Crystal & Symmetry & Theory & Result \\
\hline
glaserite-type K3Na(SeO4)2 & P-3m1 & r2SCAN+rVV10 & lowest optical vibration at Γ 42 cm⁻¹; highest vibration at Γ, with the longitudinal shift 967 cm⁻¹ \\
hexagonal CuSeCN & P6₃mc & r2SCAN+rVV10 & lowest optical vibration at Γ 17 cm⁻¹; highest vibration at Γ, with the longitudinal shift 2193 cm⁻¹ \\
monoclinic PbSnCl₄ & P2/m & r2SCAN+rVV10 & lowest optical vibration at Γ -72 cm⁻¹; highest vibration at Γ, with the longitudinal shift 216 cm⁻¹ \\
tetragonal Pb₂ThO₄ & I4/mmm & r2SCAN+rVV10 & lowest optical vibration at Γ 61 cm⁻¹; highest vibration at Γ, with the longitudinal shift 537 cm⁻¹; least principal static permittivity 11.29 \\